compound; symmetry; theory; unit-cell volume (Z = 1) [Å³]
hafnium zirconium molybdenum silicide HfZr₂MoSi₄; #47; DFT-PBEsol; 131.8